Calculated properties

Task: estimate the r2SCAN result for IrMgGe (Pnma, No. 62).
Answer: unit cell volume (Z = 4) 195.8 Å³ and volume per atom 16.32 Å³

Q: What does SevenNet-0 (machine-learned potential) give for K5NI2 (P4/mmm, No. 123)?
A: The cell volume (Z = 1) is 310.2 Å³ and the volume per atom is 38.78 Å³.

Task: estimate the SevenNet-0+D3(BJ) (machine-learned potential) result for LiHg2TlTe4 (I-42m).
Answer: unit-cell volume 540.8 Å³, number of atoms in the cell 16 and volume per atom 33.80 Å³

Q: What does r²SCAN+U give for Mn3Li2O7 (P-1, No. 2)?
A: The unit cell volume (Z = 2) is 236.6 Å³.